First-principles data

Compound, Symmetry, Method, Formation energy [eV per atom]
Be3 S5 Se3 Zn5, P3m1, GGA-PBEsol, -0.79